According to r2SCAN+rVV10, Bi<sub>8</sub>La<sub>4</sub>Ni<sub>3</sub> (P-4m2) has a ⟨V<sub>Bader</sub>⟩(La) of 23.5 Å3, a ⟨V<sub>Bader</sub>⟩(Ni) of 15.6 Å3 and a ⟨V<sub>Bader</sub>⟩(Bi) of 33.9 Å3.

At the DFT-r2SCAN level, CoLa<sub>2</sub>Ni (Amm2) shows a ⟨V<sub>Bader</sub>⟩(La) of 26.2 Å3, a ⟨V<sub>Bader</sub>⟩(Co) of 22.1 Å3 and a ⟨V<sub>Bader</sub>⟩(Ni) of 21.9 Å3.